r²SCAN+rVV10 run on triclinic AgC₃N₂H₆S (No. 2) finished: bulk modulus B = 18 GPa
rev-vdW-DF2 run on trigonal La₂SnBr₂ (No. 164) finished: bulk modulus B = 24 GPa
r²SCAN+rVV10 run on Rb2MgBr4 (I4/mmm) finished: bulk modulus B = 21 GPa
r²SCAN+rVV10 run on BaCdAsF (P4/nmm) finished: bulk modulus B = 53 GPa
r²SCAN+rVV10 run on K3Er4Cu5Te10 (Pmn21) finished: bulk modulus B = 39 GPa
r²SCAN+rVV10 run on α-lanthanum(III) sulfide finished: bulk modulus B = 77 GPa
DFT (r2SCAN) run on tetragonal HfZrCo₄B₄ (No. 123) finished: bulk modulus B = 252 GPa
DFT (PBEsol) run on rhombohedral Ga₃Al₂P₄Sb (No. 160) finished: bulk modulus B = 75 GPa
DFT (r2SCAN) run on cubic ZrMnRuRh (No. 216) finished: bulk modulus B = 183 GPa
r²SCAN+U run on orthorhombic Mg₂HfV₂O₆ (No. 62) finished: bulk modulus B = 155 GPa
DFT (r2SCAN) run on tetragonal LaV₂Si₂C (No. 123) finished: bulk modulus B = 143 GPa
DFT (PBEsol) run on InSnSb (R3m) finished: bulk modulus B = 40 GPa
r²SCAN+rVV10 run on Cs2IrOCl5 (Cmcm) finished: bulk modulus B = 19 GPa
r²SCAN+rVV10 run on orthorhombic VTe₃ (No. 63) finished: bulk modulus B = 40 GPa
DFT (r2SCAN) run on LiMgNbO4 (P4122) finished: bulk modulus B = 117 GPa
DFT (r2SCAN) run on hexagonal LaRu₃Si₂ (No. 191) finished: bulk modulus B = 183 GPa
r²SCAN+rVV10 run on CuHg2GaSe4 (I-42m) finished: bulk modulus B = 61 GPa
DFT (r2SCAN) run on rhombohedral SrIn₂SnO₆ (No. 148) finished: bulk modulus B = 97 GPa
DFT (PBEsol) run on tetragonal WCo₂Ni (No. 123) finished: bulk modulus B = 297 GPa
LAK run on CuSiO₃·H₂O dioptase finished: bulk modulus B = 101 GPa
DFT (r2SCAN) run on rhombohedral K₁₂WO₆ (No. 148) finished: bulk modulus B = 5 GPa
DFT (r2SCAN) run on orthorhombic Li₂Nd₃In₄ (No. 38) finished: bulk modulus B = 49 GPa
r²SCAN+rVV10 run on Ba3Zr2S7 (P42/mnm) finished: bulk modulus B = 66 GPa
DFT (r2SCAN) run on DyReB4 (Pbam) finished: bulk modulus B = 242 GPa